Computed values

* potassium calcium magnesium arsenide K2CaMgAs2 (space group P-4m2): PET-OMat-S (machine-learned potential) unit cell volume 183.1 Å³, number of formula units Z 1, volume per atom 30.52 Å³
* V6Si5 (space group Ibam): PBEsol volume of the conventional unit cell 559.2 Å³, number of formula units Z 4